PET-OMat-S (machine-learned potential) predicts that Pt₆ZnSn (space group P4/mmm) has a unit cell volume (8 atoms) of 127.4 Å³. rVV10 predicts that SnCdS₂ (space group P4/mmm) has a unit cell volume (Z = 1) of 92.97 Å³. DFT-PBE predicts that Ti₂AlN MAX phase has a unit cell volume (Z = 2) of 105.9 Å³. DFT (r2SCAN) gives lithium zinc phosphide (LiZnP) (space group R3m) a unit cell volume (hexagonal axes, Z = 9) of 405.3 Å³.